DFT results

[a learned potential (on structures that it relaxed and DFT didn't)] neodymium oxide [R-3c], ion: H, by: interstitial, directions: 3: energy barrier for interstitial hydrogen migration in three dimensions from a machine-learned interatomic potential = 0.56 eV